Task: estimate the DFT-r2SCAN result for K2LiMoO3F3 (R3).
Answer: volume per atom 15.0 Å³/atom

Q: What does DFT-r2SCAN give for the Zr-Rh-Pt compound ZrRhPt (P63/mmc)?
A: The shear modulus is 46.8 GPa, the Young's modulus is 131 GPa, the transverse contraction ratio is 0.40, the density is 13 g cm⁻³, the B is 210 GPa and the A^U is 2.0.

Q: What does r2SCAN shifted to the HSE06 gap give for AgSbF6 (Fm-3m)?
A: The RI (long-wavelength limit) is 1.42, the electronic part of the relative permittivity (εel) is 2.03, the index of refraction at 589 nm is 1.44, the constringence is 28, the threshold energy for direct absorption of 1 per micrometer is 3.85 eV and the calculated offset of the absorption onset above the band gap is 0.29 eV.

Task: estimate the r2SCAN with HSE06 band edges result for the point defect V_O in karrooite (magnesium dititanate) (site 8f at 0 0.05 0.11) (remark: further charges may be stable).
Answer: 0–0 transition energy for hole capture starting from charge state +1 3.70 eV, structural relaxation energy after a defect of charge +1 captures a hole 0.99 eV, average phonon energy ⟨ħω⟩ for hole trapping at a defect of charge +1 86 meV, Huang–Rhys factor (lower bound) for hole capture in the +1 charge state 11.5, classical barrier for nonradiative hole capture in charge state +1 1.86 eV and PL peak position for radiative hole capture by the +1 charge state 2.71 eV

Task: estimate the DFT-HSE06 result for the Y_Sn–Y_Sn center in alpha-tin monoxide.
Answer: transition level (2+/0) above Ev 0.39 eV

Q: What does PET-OMAD-S (machine-learned potential) give for strontium calcium antimonide (SrCa2Sb2) (P-3m1)?
A: The elastic constant C44 is 25.13 GPa, the ν_VRH is 0.277, the polycrystalline longitudinal elastic wave velocity vl is 3.645 km s⁻¹, the polycrystalline transverse sound velocity is 2.024 km s⁻¹ and the elastic Debye temperature θD is 205.5 K.

Task: estimate the r2SCAN+U result for calcium zinc nickel fluoride (CaZnNiF6) (P42nm).
Answer: energy offset ΔE to the next same-spin valence band 0.00 eV

Q: What does r2SCAN+rVV10 give for the 119Sn nuclear gamma resonance (NGR) spectrum of potassium tin arsenide (KSnAs) (P63mc)?
A: The Sn isomer shift relative to CaSnO3 or SnO2 is 2.36 mm/s, the Mössbauer quadrupole splitting of tin is 1.40 mm/s, the EFG Vzz (Sn) is -16.9 ×10²¹ V/m² and the tin electric field gradient (EFG) asymmetry parameter is 0.00.